{"compound": "Fr2GdF6", "space_group": "P-62m, no. 189", "method": "r²SCAN", "density of states at the Fermi level [per eV per atom]": 1.04}
{"compound": "Os3Be17", "space_group": "Im-3", "method": "r²SCAN", "density of states at the Fermi level [per eV per atom]": 0.13}
{"compound": "Y3Ga3AlGe2", "space_group": "P-62m, no. 189", "method": "r²SCAN", "density of states at the Fermi level [per eV per atom]": 0.36}
{"compound": "Mg11Co2", "space_group": "I-43m", "method": "r²SCAN", "density of states at the Fermi level [per eV per atom]": 0.32}